Calculated properties

Cu2PdGe [Fmmm] was studied in r2SCAN meta-GGA, where its electrons per atom (filled shells, Ge 4p) equals 3.1 and its band centre from the Fermi level (filled shells, Ge 4p) equals -4.39 eV.

Within r2SCAN meta-GGA, RhBiP [P2_1/c] is found to have a resistivity times mean free path along worst axis of 414 ×10⁻¹⁶ Ω m².

La3YO [Pm-3m] was studied in GGA-PBEsol, where its shear modulus (Hill average) equals 32.90 GPa, its Young's modulus (Hill average) equals 82.96 GPa, its elastic constant C11 equals 92.16 GPa, its elastic constant C12 equals 40.68 GPa, its elastic constant C44 equals 38.76 GPa and its Drude plasma energy (mean over directions) equals 4.163 eV.

Within r2SCAN meta-GGA, Sr2PtGeN [P2_1/m] is found to have a calculated band gap of 0.00 eV.

PdAg8 [I4/mmm] was studied in r2SCAN meta-GGA, where its states at the Fermi level equals 0.24 per eV per atom.

Within r2SCAN meta-GGA, GdFe4Al8 [I4/mmm] is found to have a magnetisation of 0.001 T and a spin polarisation at Fermi level of 43 %.

a fcc Co (111) contact on rock-salt NiO (100) was studied in r2SCAN+rVV10 with HSE06 band edges (remark: this method failed a lab check: a barrier's change between two metals on one substrate), where its electron barrier equals 2.53 eV and its hole barrier equals 2.10 eV.

La3Fe7Al2 [R-3m] was studied in r2SCAN meta-GGA, where its nearest neighbours (Fe–Fe) equals 2.51 Å, its nearest neighbours (Fe–Al) equals 2.56 Å, its nearest neighbours (La–Fe) equals 3.08 Å and its nearest neighbours (La–Al) equals 3.10 Å.

YZnInTe3 [Cmcm] was studied in r2SCAN+rVV10 shifted to the HSE06 gap, where its refractive index at 589 nm (along a) equals 3.96, its refractive index at 589 nm (along b) equals 3.78 and its refractive index at 589 nm (along c) equals 3.64.

H_i in HfSnS3 [Pnma] (growth conditions giving the lowest defect formation energy) was studied in r2SCAN+rVV10 with HSE06 band edges, where its formation energy with Fermi level at valence band top (charge +1) equals 0.37 eV and its formation energy with Fermi level at valence band top (charge -1) equals 2.92 eV.

V4GeC2 [R-3m] was studied in r2SCAN meta-GGA, where its colour CIELAB (L*) equals 80, its colour CIELAB (a*) equals 2, its colour CIELAB (b*) equals 6 and its colour CIELAB (C*) equals 7.

Within r2SCAN+U, CuSO4·H2O [P-1] is found to have a mean Bader basin volume (Cu) of 9.2 Å³, a mean Bader basin volume (H) of 1.6 Å³, a mean Bader basin volume (S) of 3.5 Å³ and a mean Bader basin volume (O) of 14.4 Å³.

Within r2SCAN+rVV10, La2YCuTe5 [Cmc2_1] is found to have a shear modulus of 29.2 GPa, a Young's modulus of 74.6 GPa, a Poisson ratio of 0.27, a density of 6.55 g/cm³, a hydrostatic bulk modulus of 54.8 GPa and a universal anisotropy index of 0.23.

Within r2SCAN meta-GGA, Ag4Au3In [C2/m] is found to have a reflectance (450 nm) of 62 %, a reflectance (550 nm) of 77 %, a reflectance (633 nm) of 85 % and a reflectance (650 nm) of 86 %.

Within HSE06 with spin–orbit coupling, conduction-band electrons in ruthenium tetracarbonyl [Ibam] is found to have a Seebeck coefficient at 300 K (doping 1e+18 per cm³) of -702 μV/K, a Seebeck coefficient at 300 K (doping 1e+19 per cm³) of -504 μV/K, a Seebeck coefficient at 300 K (doping 1e+20 per cm³) of -310 μV/K and a Seebeck coefficient at 300 K (doping 1e+21 per cm³) of -137 μV/K.

Within r2SCAN meta-GGA, SrPd2Ge2 [I4/mmm] is found to have a rms displacement along one axis at 298 K (Sr) of 0.096 Å, a rms displacement along one axis at 298 K (Pd) of 0.117 Å and a rms displacement along one axis at 298 K (Ge) of 0.104 Å.

Within r2SCAN meta-GGA, Hg2P3Cl [C2/c] is found to have an energy above hull of 0.0 meV/atom, a cohesive energy of 2.36 eV/atom, a density of 6.57 g/cm³ and a formation energy with spin-orbit coupling of -0.305 eV/atom.

Within r2SCAN meta-GGA, CrAlSi [Fdd2] is found to have a states at the Fermi level per eV per atom of its element (Cr 3d) of 0.50, a states at the Fermi level per eV per atom of its element (Al 3p) of 0.041 and a states at the Fermi level per eV per atom of its element (Si 3p) of 0.049.

Within r2SCAN meta-GGA, Na5Cr3O6 [R-3m] is found to have a bulk modulus of 78 GPa.

Li2CdSnTe4 [I-4] was studied in HSE06 hybrid DFT, where its calculated least direct gap equals 1.95 eV.

Within r2SCAN's bands fitted to HSE06's (with spin-orbit coupling), MgGe3Te4 [R3m] (temperature: 600, bands: hse06, carriers: holes, doping: 19) is found to have a band gap of the bands used, in HSE06 with spin-orbit coupling of 0.64 eV.

Ba2Au3Ga6 [P-62m] was studied in r2SCAN meta-GGA, where its nearest neighbours (Ga–Ga) equals 2.57 Å, its nearest neighbours (Au–Ga) equals 2.61 Å and its nearest neighbours (Ba–Au) equals 3.45 Å.

CsCoNpSe3 [Cmcm] was studied in r2SCAN+rVV10 shifted to the HSE06 gap, where its calculated onset above band gap equals 0.00 eV, its onset of direct absorption at 10 per μm equals 0.86 eV, its direct absorption at 589 nm equals 8.2 per μm and its efficiency of an ideal solar cell 0.5 μm thick by direct absorption equals 26.9 %.

Within r2SCAN meta-GGA, Ti8MnCu3 [P4/mmm] is found to have a permittivity at 633 nm (ε1) of -2.1 and a permittivity at 633 nm (ε2) of 27.